Calculated properties

- film of rhombohedral NaLuS2 (10-11) on rhombohedral NaHF2 (01-12), lattice match 2: r2SCAN+rVV10 interfacial work of separation 0.433 J/m^2, shortest interatomic distance across the interface 2.20 angstrom, interface dipole (ID) 0.789 eV
- film of orthorhombic Al2TiO5 (010) on InSe (0001) [P63/mmc]: r2SCAN+rVV10 interfacial work of separation 0.283 J/m^2, shortest interatomic distance across the interface 3.11 angstrom, interface dipole (ID) -0.0392 eV
- Fm-3m RbBr(100) on Fm-3m SrO(100): r2SCAN+rVV10 interfacial work of separation 0.255 J/m^2, shortest interatomic distance across the interface 3.33 angstrom, interface dipole (ID) -0.267 eV
- film of fcc Co (111) on rhombohedral RbSmS2 (0001): r2SCAN+rVV10 (remark: this method failed a lab check: work of separation) interfacial work of separation 0.385 J/m^2